Computed values

Compound; Space group; Functional; Remark; Magnetic moment [μB/formula unit]
NbScSrBaO₆; #146; HSE; -; 0.00
BeCsF₃; #62; HSE; -; 0.00
Ni₃Co; #139; GGA-PBEsol; -; 3.54
Pb₃CdZn₂O₁₂H₆; #30; r²SCAN+rVV10; -; 0.00
thiospinel Rh₂CuS₄; -; PBE+D3; -; 0.00
ferrous chromate; #82; r²SCAN+U; -; 4.00
CaAg2O4; I41/a; r²SCAN; -; 0.00
langasite-type Ba₃Zn₃TeO₁₄P₂; -; r²SCAN+rVV10; -; 0.00
perovskite calcium manganese oxide; #62; r²SCAN+U; -; 0.00
Ti₅Co₆Nb; #65; r²SCAN; another spin order may be lower; 6.55
HgBa₂Ge; #225; r²SCAN+rVV10; -; 0.00
MnCuSn2S6; Pm; rMS-RPBEl; another spin order may be lower; 4.45
Hf₃CrSc₃N₈; #166; HSE; another spin order may be lower; 2.99
double perovskite CuIrSr₂O₆; -; GGA-PBEsol; not the ground state; 3.11
Ga₃PdGd₆; #71; r²SCAN; -; 47.62
Ag2CrNiO4; C2/c; r²SCAN; another spin order may be lower; 4.0
Ir₂LuB₂; #180; r²SCAN; -; 0.00
CuEuSH; #129; GGA-PBEsol; another spin order may be lower; 7.00
Cr₂AsP₃; #6; r²SCAN+rVV10; -; 0.00
AgCd2GaO4; I-4; HSE; -; 0.00
dicalcium silicide; #194; r²SCAN; -; 0.00
As2Se3; R-3m; r²SCAN+D4; -; 0.00
La2IrSi3; P6/mmm; GGA-PBE; -; 0.00
AlNaP₂S₆; #5; r²SCAN+rVV10; -; 0.00